First-principles data

Formula  Symmetry  Theory  Remark  Result
WPtAu  P4/nmm  HISS  -  volume 16.0 Å³ per atom
Pr₃NbO₄Cl₆  P6₃/m  r2SCAN  4f levels left out  gap slope with pressure 20.9 meV/GPa; theoretical gap slope with log volume -1.26 eV; theoretical least direct gap slope with log volume -1.32 eV; hydrostatic bulk modulus 60.5 GPa